Computed values

Task: estimate the r²SCAN+U result for Ba2Co(OH)6 (P21/c).
Answer: single-axis rms displacement u_rms (Ba, 298 K) 0.106 Å, single-axis rms displacement u_rms (Co, 298 K) 0.101 Å, single-axis rms displacement u_rms (O, 298 K) 0.121 Å and single-axis rms displacement u_rms (H, 298 K) 0.176 Å

Task: estimate the r2SCAN result for Ag2IrLa8 (C2/m).
Answer: Ag-site Vzz 6.20 ×10²¹ V/m² and EFG asymmetry parameter η at the Ag site 0.28

Task: estimate the r2SCAN result for Nb3Ir2Pt (P4/mmm).
Answer: occupation n_4d per Nb atom 4.2, niobium 4d band centre (filled states only, Fermi level at zero) -2.64 eV, occupation n_5d per Ir atom 7.8, iridium 5d band centre (filled states only, Fermi level at zero) -3.24 eV, occupation n_5d per Pt atom 8.8 and platinum 5d band centre (filled states only, Fermi level at zero) -4.05 eV

Q: What does r2SCAN give for B5N3O3 (Cc)?
A: The shear modulus is 44 GPa and the Young's modulus is 112 GPa.

Task: estimate the r2SCAN result for EuO13Pb4Sb3 (Cm).
Answer: convex hull distance ΔE_hull 0.0 meV atom⁻¹, cohesive energy Ec 4.47 eV/atom, crystal density 8.27 g/cm^3 and formation energy with SOC -1.648 eV/atom

Q: What does r2SCAN give for the (001) surface of LaNiPdSi2 (I-4m2) (La termination above Si)?
A: The work function φ is 2.36 eV.

Q: What does r²SCAN+rVV10 give for AsClHg2 (Pmma)?
A: The hole mass along the b-axis is 0.13 m_e, the hole effective mass along the c axis is 0.96 m_e and the m*h,a is 2.5 m_e.

Task: estimate the HSE06 result for Sr3AcRhO6 (R-3c).
Answer: calculated minimum direct band gap 3.67 eV, calculated SOC-corrected band gap 3.62 eV and calculated minimum direct band gap with spin-orbit coupling 3.67 eV

Task: estimate the r2SCAN result for CoTi5Zn4 (P4/mmm).
Answer: reflectance at 450 nm 50 %, reflectance at 550 nm 50 %, reflectance at 633 nm 52 % and reflectance at 650 nm 53 %

Task: estimate the r2SCAN result for HfLa3Mg3O12Ta (P1).
Answer: E_form -3.42 eV/atom

Q: What does LDA give for Mg4CuAg3Sb4 (P-43m)?
A: The E_form is -0.29 eV/atom.

Q: What does r2SCAN give for Li3VO4·6H2O (R3)?
A: The Fröhlich α (electrons) is 11.2 and the average LO phonon energy is 81 meV.

Task: estimate the r2SCAN result for Cl6Li2NaPd (P1).
Answer: average volume per atom 21.1 Å³ per atom

Task: estimate the r2SCAN result for the interface between crystalline NbZrN2 and a-ZrO2 (remark: a learned potential made the glass; this method failed its lab check).
Answer: effective metal work function 3.587 eV

Task: estimate the r²SCAN with HSE06 band edges result for interstitial Sr in SrAl4O7 (C2/c) (in the growth that favours it most) (remark: further charges may be stable).
Answer: formation energy with the Fermi level at midgap -0.05 eV

Task: estimate the r²SCAN+rVV10 result for Lu2CAt2 (P-3m1).
Answer: me* 0.47 m_e

Q: What does r²SCAN+U give for AlF5Mn (Cmcm)?
A: The electron m* (∥ a) is 0.61 m_e, the effective electron mass in the c direction is 0.67 m_e and the electron effective mass along b is 0.69 m_e.

Task: estimate the r2SCAN result for cesium fluorochromate (CsCrO3F) (Cc).
Answer: Bader volume averaged over Cs sites 35.1 Å3, Bader volume averaged over Cr sites 7.5 Å3, Bader volume averaged over O sites 18.8 Å3 and Bader volume averaged over F sites 17.7 Å3

Q: What does r2SCAN give for Al3AuY2Zn4 (P-4m2)?
A: The Im ε_inter at ħω = 3 eV is 17 and the Im ε_inter at ħω = 5 eV is 7.3.

Q: What does r2SCAN give for Bi2RhTi4 (I4/mcm)?
A: The orbital-resolved DOS at EF for Ti 3d (eV⁻¹ per Ti atom) is 0.55, the orbital-resolved DOS at EF for Rh 4d (eV⁻¹ per Rh atom) is 0.24, the orbital-resolved DOS at EF for Bi 6s (eV⁻¹ per Bi atom) is 0.002 and the orbital-resolved DOS at EF for Bi 6p (eV⁻¹ per Bi atom) is 0.051.

Q: What does revTPSS give for AgCa3Zn (P2_1/m)?
A: The average volume per atom is 28.6 Å³ per atom.

Task: estimate the r2SCAN result for Sc2AgAuSn2 (Pm).
Answer: orbital-resolved DOS at EF for Sc 3d (eV⁻¹ per Sc atom) 0.12, orbital-resolved DOS at EF for Ag 4d (eV⁻¹ per Ag atom) 0.005, orbital-resolved DOS at EF for Au 5d (eV⁻¹ per Au atom) 0.005, orbital-resolved DOS at EF for Sn 5s (eV⁻¹ per Sn atom) 0.00 and orbital-resolved DOS at EF for Sn 5p (eV⁻¹ per Sn atom) 0.025

Q: What does r2SCAN give for PSi2V5 (I4/mcm)?
A: The average volume per atom is 12.8 Å³ per atom.

Task: estimate the r²SCAN+rVV10, against HSE06's band edges result for a sodium-for-indium substitution in Al2As3In (Cc).
Answer: deepest defect transition level, from the nearer of the VBM and CBM 0.85 eV